LaAu2CuGa2 (P-3m1) (on the lattice of LaAu2AgGa2) was studied in GGA-PBEsol, where its DOS near EF (about ±0.2 eV) equals 0.589 states/eV per atom.
TiTa3B4 (Pmm2) (-2.4% uniaxial strain along [001]) was studied in r²SCAN, where its DOS near EF (about ±0.2 eV) equals 0.237 states/eV per atom, its total energy per atom referenced to zero strain equals 10.93 meV atom⁻¹ and its uniaxial stress (+ tensile, − compressive) equals -13.48 GPa.
L21 FeCo2Ga (-0.75% uniaxial strain along [111]) was studied in HSE, where its DOS near EF (about ±0.2 eV) equals 0.656 states/eV per atom, its spin polarization P close to the Fermi level equals -63.58 %, its maximum local spin moment equals 3.252 μ_B, its total energy per atom referenced to zero strain equals 0.665 meV atom⁻¹ and its uniaxial stress (+ tensile, − compressive) equals -2.040 GPa.
Within HSE, ZrPt2S2Te4 (P3m1) (+2.25% biaxial strain in the (0001) plane, other dimensions held) is found to have a DOS near EF (about ±0.2 eV) of 0.307 states/eV per atom.
Within LDA, GaAl3N3As (P3m1) is found to have a DOS near EF (about ±0.2 eV) of 0.163 states/eV per atom.
Within r2SCAN+rVV10, Y3Ni4Zn2 (C2/m) (on the lattice of Sc3Ni4Zn2) is found to have a DOS near EF (about ±0.2 eV) of 0.458 states/eV per atom.
VAl (Cmmm) was studied in r²SCAN, where its DOS near EF (about ±0.2 eV) equals 0.545 states/eV per atom and its average vF equals 3.950 10⁵ m/s.
Hf5Os4Co (P4/mmm) (+3% biaxial strain in the (001) plane, other dimensions held) was studied in HSEsol (remark: doubtful), where its DOS near EF (about ±0.2 eV) equals 0.195 states/eV per atom.
Ti3STe5 (P3m1) (+3% biaxial strain in the (0001) plane) was studied in HSE06+D3(BJ), where its DOS near EF (about ±0.2 eV) equals 0.214 states/eV per atom.
Within revTPSS, InB3P4 (P3m1) is found to have a DOS near EF (about ±0.2 eV) of 0.172 states/eV per atom.
Within LDA, Nb3Sb2 (R-3m) (at 4 GPa) is found to have a DOS near EF (about ±0.2 eV) of 0.706 states/eV per atom.
A (100) slab of MgHf2Ni2 (about 7 Å thick (on the ordered crystal's own axes), with Zr for the outermost Hf) was studied in HISS, where its DOS near EF (about ±0.2 eV) equals 0.558 states/eV per atom.